Calculations on La₂Pd₃CuSi₄ (No. 115) with r²SCAN yield an elastic constant (C11) of 213 GPa, an elastic constant (C12) of 60.3 GPa, an elastic constant (C13) of 98.6 GPa, an elastic constant (C33) of 185 GPa, an elastic constant (C44) of 71.0 GPa and an elastic constant (C66) of 39.3 GPa.

With r2SCAN+rVV10, we obtain for YF₃(010)/GaSb(110) a work of separation of 0.28 J/m², a shortest distance across of 2.93 Å and an interface dipole of 0.11 eV.

With HSE06, we obtain for the (101) surface of RhPd5 (P4/mmm) (8.0 Å film) (remark: doubtful: it includes the strain energy of another functional's geometry) a surface energy of 1.69 J/m².

Calculations on RhInGa₂ (No. 63) with r²SCAN yield a volume of 17.3 Å³ per atom.